DFT results

| compound | symmetry | system | method | calculated band gap [eV] | measured |
|---|---|---|---|---|---|
| SrYIn | Pnma | - | DFT-HSE06 | 0.2 | - |
| Zn₇Al₂₂O₄₀ | C2 | - | DFT-r2SCAN | 4.6 | - |
| La3CuO6 | P2/m | - | vdW-DF2 | 0.5 | - |
| W₂TiMoS₈ | Pmm2 | - | DFT (LDA) | 0.0 | - |
| TiNiSi4 | P4/mmm | - | SCAN+rVV10 | 0.0 | - |
| ZrTe₂O₈ | P2 | - | DFT-HSE06 | 4.4 | - |
| LaAlSe2 | Pm | - | DFT-HSE06 | 0.6 | - |
| Cd2Sn3O8 | C2/m | at 1.5 GPa | vdW-DF2 | 0.6 | - |
| RbC2O2 | C2/m | - | DFT-HSE06 | 4.2 | - |
| Rb2CaCl2I2 | I4/mmm | -1% biaxial strain in the (001) plane | DFT (LDA) | 4.1 | - |
| (110)-oriented Ta₅WMo₄ surface | P4/mmm | thickness t = 6.8 Å | DFT-HSE06 | 0.0 | - |
| Bi2CuO4 | I4/mmm | - | DFT-HSE06 | 2.0 | Bi2CuO4 (phase not stated): band gap 1.5 eV (photocathode material) |
| NaBr7 | P-1 | - | r2SCAN+rVV10 | 1.6 | - |
| BaCa₃Si₁₀O₆N₁₂ | P1 | - | DFT-HSE06 | 4.6 | - |
| BaLaCuTiO6 | Pmma | - | DFT-r2SCAN | 0.4 | - |
| BaCa₂RuO₅ | Immm | - | DFT-r2SCAN | 0.0 | - |